Calculated properties

Ti₃NiPd₂O (Fd-3m)
functional: r2SCAN
rms electron velocity at the Fermi level: 2.18 10⁵ m/s
plasma energy along the a direction: 2.50 eV
Drude plasma frequency for E ∥ b: 2.50 eV
plasma frequency for light polarized along c: 2.50 eV